orthorhombic CuInF$_{4}$ (copper indium fluoride) [Cmmm, No. 65]
functional: GGA-PBE
total magnetic moment: 0.15 μB/formula unit

tetragonal C$_{7}$H$_{5}$FN$_{3}$S$_{4}$ [P$\bar{4}$2$_{1}$m, No. 113]
functional: r2SCAN+rVV10
total magnetic moment per formula unit: 1.0 μ_B

hexagonal Hg1 Nb8 P4 Se8 [P$\bar{6}$m2, No. 187]
functional: r2SCAN+rVV10
total spin moment: 0.00 μB per formula unit

tetragonal ThBeSi (thorium beryllium silicide) [I4$_{1}$md, No. 109]
functional: GGA-PBEsol
total magnetic moment per formula unit: 0.00 μ_B

FePb2TaO6 [Fm-3m]
functional: GGA-PBE
remark: another spin order may be lower
magnetic moment: 4.98 μB per formula unit

rhombohedral tin(II) sulfide [R3m, No. 160]
functional: r2SCAN+rVV10
total magnetic moment: 0.00 μB/formula unit

orthorhombic K2 Mn2 O15 Si4 Zn4 [Imm2, No. 44]
functional: r2SCAN+U
net magnetic moment: 0.00 μB per formula unit

Ca3Pb2O7 [Cmc21]
functional: r2SCANh
magnetic moment: 0.00 μB per formula unit

tetragonal As2 Ge1 Ra1 [I$\bar{4}$2d, No. 122]
functional: HSE06+D3
magnetic moment per formula unit: 0.00 μB

tetragonal TiV$_{5}$Si$_{2}$ (titanium vanadium silicide) [P$\bar{4}$m2, No. 115]
functional: r²SCAN
remark: the magnetic order is undecided
magnetic moment per formula unit: 2.19 μB

trigonal Cs$_{2}$NaFeI$_{6}$ (cesium sodium iron iodide) [P$\bar{3}$m1, No. 164]
functional: r²SCAN
remark: another spin order may be lower
magnetic moment per formula unit: 5.0 μB

MgZnTe2 [Pmn21]
functional: r2SCAN+rVV10
total magnetic moment: 0.00 μB per formula unit

tetragonal As1 Cu1 Si1 Zr1 [P4/nmm, No. 129]
functional: GGA-PBEsol
total magnetic moment per formula unit: 0.00 μB

tetragonal intermetallic ThSn$_{4}$ [P4/mmm, No. 123]
functional: r²SCAN
total magnetic moment: 0.00 μB per formula unit

cubic Li$_{5}$AgHg$_{3}$Sb$_{4}$ (lithium silver mercury antimonide) [P$\bar{4}$3m, No. 215]
functional: r2SCAN+rVV10
magnetic moment: 0.00 μB per formula unit

rhombohedral intermetallic La$_{2}$Fe$_{17}$ [R$\bar{3}$m, No. 166]
functional: GGA-PBEsol
total magnetization: 30.51 μB per formula unit

tetragonal intermetallic HfPdCo [I4mm, No. 107]
functional: BEEF-vdW
remark: another spin order may be lower
total magnetic moment per formula unit: 1.01 μ_B

tetragonal intermetallic MnGa$_{2}$ [P4/mmm, No. 123]
functional: GGA-PBEsol
remark: other calculations of this phase find no net moment
net moment: 1.20 μB/formula unit

LaCuF6 [R-3m]
functional: r2SCAN0
remark: other calculations of this phase find no net moment
magnetic moment: 2.0 μB per formula unit

monoclinic K$_{2}$AgPu$_{2}$S$_{6}$ (potassium silver plutonium sulfide) [C2/m, No. 12]
functional: r2SCAN+rVV10
total magnetic moment per formula unit: 7.00 μB

rhombohedral MnTcO$_{3}$ (manganese technetium oxide) [R$\bar{3}$, No. 148]
functional: r2SCAN+U
magnetic moment: 0.00 μB/formula unit

indium(III) antimonide
functional: LDA
total magnetic moment: 0.00 μB/formula unit

rhombohedral Al2 N1 P1 [R$\bar{3}$m, No. 166]
functional: r²SCAN
net magnetic moment: 0.00 μB per formula unit

TmIrPt [Imma]
functional: GGA-PBE
remark: 4f moments left out
net magnetic moment: 0.00 μB per formula unit